Computed values

Zn<sub>2</sub>Ge<sub>2</sub>Bi<sub>3</sub>As (space group C2, monoclinic) by PET-OMAD-S (machine-learned potential) → volume of the unit cell (16 atoms) 458.7 Å³